DFT results

## BaNiNpS3 (space group Cmcm)
DFT (r2SCAN) results
cell volume V (Z = 4): 546.0 Å³

## monoclinic Na2SnGeS3 (space group Cm)
DFT (r2SCAN) results
volume of the unit cell: 673.1 Å³
number of atoms in the cell: 28

## CaSiN2 (space group Pbca)
PBE0 results
unit cell volume (Z = 16): 771.2 Å³

## chalcopyrite copper gallium diselenide (space group I-42d)
hybrid DFT (HSE06) results
unit cell volume (16 atoms): 354.0 Å³

## Be2Ge3O8 (space group C2/m)
DFT (r2SCAN) results
conventional cell volume: 688.0 Å³
number of formula units Z: 6

## trigonal Ti4Ta9V5Ge6C12 (space group P3m1)
DFT (r2SCAN) results
unit-cell volume (36 atoms): 443.9 Å³

## tetragonal Y5PdIn4 (space group P4/mmm)
DFT (r2SCAN) results
unit-cell volume (10 atoms): 255.0 Å³

## Ni2ZnGe3 (space group C2221)
DFT (r2SCAN) results
unit cell volume (24 atoms): 343.4 Å³

## orthorhombic Pt2Ag5Au5 (space group Pmmm)
MACE-MPA-0 (machine-learned potential) results
unit cell volume (Z = 1): 209.9 Å³

## antiperovskite La3AlC
SCAN results
conventional cell volume: 141.0 Å³
number of atoms in the cell: 5

## tetragonal MnCo2NiC (space group P4/mmm)
DFT (r2SCAN) results
unit cell volume: 53.40 Å³
number of formula units Z: 1
volume per atom: 10.68 Å³

## chalcopyrite silver gallium telluride
DFT (LDA) results
unit cell volume: 464.1 Å³
number of atoms in the cell: 16

## hexagonal CuV3N2 (space group P-6m2)
DFT (r2SCAN) results
volume of the conventional unit cell (6 atoms): 61.74 Å³
volume per atom: 10.29 Å³

## tetragonal ordered Ta0.5Nb0.5 (space group P4/nmm)
DFT-PBEsol results
volume of the unit cell: 70.32 Å³
number of atoms in the cell: 4

## γ-cobalt orthosilicate
DFT-PBEsol results
unit-cell volume: 527.8 Å³
number of atoms in the cell: 56

## tetragonal RbKTe (space group P4/nmm)
PET-OMat-S (machine-learned potential) results
cell volume V (Z = 2): 274.7 Å³